First-principles data

| crystal | space group | case | theory | remark | result | experiment |
|---|---|---|---|---|---|---|
| ZrCu4In | F-43m | - | r2SCAN+rVV10, for the best-conducting or the mean polarisation | above a zero of ε1 at 0.62 eV that is too damped to count | energy of the first plasmon for the polarisation of highest conductivity or averaged over polarisations 13.89 eV | - |
| NiRhPdSn | I-4m2 | - | r2SCAN | - | net magnetization 0.00 Bohr magnetons per atom | - |
| non-crystalline Si0.67La0.33OxNy (N/(N+O) = 0.55) | - | - | r2SCAN+rVV10 | a learned potential made the glass | density 4.343 g/cm^3; E-modulus 119.835 GPa; avg. CN of cations 4.948; average distance between bonded atoms 2.099 Å; ΔE_form -2.186 eV/atom | - |
| Ca6 Ga1 Zn5 | Cmmm | - | r2SCAN | - | modulus of elasticity in shear 26.2 GPa; E-modulus 63.8 GPa; negative ratio of transverse to axial strain 0.22; density 3.62 g/cm^3; bulk modulus under hydrostatic loading 37.6 GPa; universal anisotropic index 0.86 | - |
| La2 Mg1 O6 Ti1 | R-3 | - | r2SCAN | has imaginary modes | maximum polar-mode LO frequency ω_LO 697 cm^-1 | - |
| Br6 K2 Na1 Pu1 | P21/c | - | r2SCAN+rVV10 shifted to the HSE06 gap | - | direct optical absorption onset E_onset at 1 μm⁻¹ 5.44 eV; calculated excess of the optical onset over the energy gap 1.94 eV; direct optical absorption onset E_onset at 10 μm⁻¹ 5.54 eV; direct absorption coefficient at 589 nm 0.00 per μm; ideal PCE at 0.5 μm absorber thickness (direct transitions only) 0.1 % | - |
| Fe1 Ge1 Ru1 V1 | F-43m | - | r2SCAN | - | V 3d contribution to N(E_F) in states per eV per V atom 0.52; Fe 3d contribution to N(E_F) in states per eV per Fe atom 0.45; Ru 4d contribution to N(E_F) in states per eV per Ru atom 0.33; Ge 4s contribution to N(E_F) in states per eV per Ge atom 0.007; Ge 4p contribution to N(E_F) in states per eV per Ge atom 0.11 | - |
| Ag2 Al1 S4 Zn1 | I-4 | - | r2SCAN | - | absolute value of the nuclear quadrupole coupling constant of aluminum 0.361 MHz; highest ν_NQR(Al) 0.108 MHz; zz component of the S electric-field-gradient tensor in its principal axis system -1.90 ×10²¹ V/m²; EFG asymmetry (S) 0.73; absolute value of the nuclear quadrupole coupling constant of sulfur 3.19 MHz; highest ν_NQR(S) 1.73 MHz | - |
| Pt3 Ti1 Zn2 | P-3m1 | - | r2SCAN | - | zz component of the Ti electric-field-gradient tensor in its principal axis system 0.33 ×10²¹ V/m²; EFG asymmetry (Ti) 0.00; absolute value of the nuclear quadrupole coupling constant of titanium 1.97 MHz; highest ν_NQR(Ti) 0.423 MHz | - |
| Ni1 Rh3 Sc2 | R-3m | - | r2SCAN | - | absorption cross section per unit volume of a small sphere in water from 400 to 700 nm 12 μm²/μm³; absorption cross section per unit volume of a small sphere in water from 700 to 1350 nm 3.4 μm²/μm³ | - |
| Mn1 O2 | P42/m | T/K = 600 | r2SCAN+U | - | median phonon group velocity (heat-carrying modes, κ_max direction) 3.8 km s⁻¹; median τ of heat-carrying phonons along the κ_max direction 6.3 ps | - |
| ZrMo2O8 | Pmn21 | -1% uniaxial strain along [010] | r2SCAN | - | lowest Γ-point phonon frequency excluding acoustic modes (imaginary reported as negative) 29.54 cm^-1; mean electronic dielectric constant ε_∞ 3.475; polarization-averaged long-wavelength refractive index 1.864 | - |
| Hf1 Se4 Sr2 | P21/m | - | HSE06 | - | calculated energy band gap 2.96 eV | - |
| face-centered cubic gold(111)/orthorhombic silicon diselenide (100), fit 2 | - | - | r2SCAN+rVV10 | this method failed a lab check: work of separation | work per unit area to separate the interface into two free surfaces 0.293 J m⁻² | - |
| R-3m GeSb2Te4(0001) on R-3c Al2O3(0001) | - | - | r2SCAN+rVV10 | - | work per unit area to separate the interface into two free surfaces 0.426 J m⁻²; minimum interfacial distance 2.98 Å; interfacial dipole shift -0.716 eV | - |
| Ba3W2N6 | I4/mmm | - | PET-MAD-S 1.6 (machine-learned potential) | without LO-TO splitting | maximum zone-center phonon frequency (no LO-TO splitting) 858 cm^-1 | - |
| Na4LiF5 | I4/m | - | r2SCAN+rVV10 | - | density 2.88 g/cm^3; E_hull (compound itself excluded from the hull) 30 meV atom⁻¹; cohesive energy per atom 4.05 eV/atom | - |
| Ta14WMo | P4/mmm | - | r2SCAN | - | unscreened plasma frequency 7.59 eV; Fermi-surface rms average of v_F 5.94 ×10⁵ m/s; electrical resistivity times electron MFP 5.30 ×10⁻¹⁶ Ω m²; lowest Drude plasma frequency 7.55 eV; largest principal plasma frequency 7.61 eV; ρ × λ (best axis) 5.27 ×10⁻¹⁶ Ω m² | - |
| As2 Ba1 Ni1 Ti1 | I-4m2 | - | r2SCAN | - | E_hull 0.0 meV atom⁻¹; cohesive energy per atom 4.47 eV/atom; density 6.01 g/cm^3 | - |
| Ca2 Sb2 Zn1 | Ibam | T/K = 300 | r2SCAN+rVV10 | - | wavenumber below which modes carry 50% of the heat in a polycrystal with 100 nm grains 43 cm^-1; wavenumber below which modes carry 90% of the heat in a polycrystal with 100 nm grains 137 cm^-1 | - |
| Al2 O5 V1 | Cmcm | - | DFT (HSE06) | - | HSE06 starting-point band gap for G0W0 2.27 eV | - |
| F8 Pb1 Sr3 | I4/mmm | - | r2SCAN+rVV10 | - | atomic volume 16.2 Å^3/atom | - |
| Cl6 Pd1 Sr1 | R-3m | - | r2SCAN+rVV10 | - | modulus of elasticity in shear 8.2 GPa; E-modulus 22.1 GPa; negative ratio of transverse to axial strain 0.34; density 3.42 g/cm^3; bulk modulus under hydrostatic loading 15.5 GPa; universal anisotropic index 35 | - |
| Pt2 Si2 Yb1 | I4/mmm | - | r2SCAN | - | atomic volume 17.1 Å^3/atom | - |
| F9 Sn1 Tl3 Zn2 | P-3m1 | - | r2SCAN | - | heat of formation -2.26 eV/atom | - |
| (11-1) B2 Ni2 Tb1 surface | C2/c | Tb-terminated, with Ni beneath | r2SCAN | - | mean in-plane tensile surface stress 1.7 N/m | - |
| TiCr2 on InP(001) | - | - | r2SCAN | - | areal energy density of the interface 0.04 J m⁻² | - |
| O4 Y3 | C2/c | - | r2SCAN | - | density 5.00 g/cm^3; E_hull (compound itself excluded from the hull) 98 meV atom⁻¹; cohesive energy per atom 6.98 eV/atom | - |
| Al1 Ge1 P1 Sr2 | P21/m | La-on-Sr substitution (La_Sr), Wyck. 2e, frac. coords 0.23 0.25 0.96, defect's lowest-energy growth limit | r2SCAN+rVV10 with HSE06 band edges | - | energy of defect formation with the Fermi level at the gap centre 0.20 eV | - |
| Co2 Pt1 | Cmcm | up-up-down-down antiferromagnetic order | r2SCAN | - | net magnetization 0.00 Bohr magnetons per atom | - |
| hexagonal close-packed Lu | - | - | HSE06 | - | B_0 48 GPa | bulk modulus = 50 GPa |
| Cs1 F6 K1 Mo1 | P-31c | - | HSE06 | - | magnitude of the largest Mo magnetic moment within atomic spheres 1.12 μ_B | - |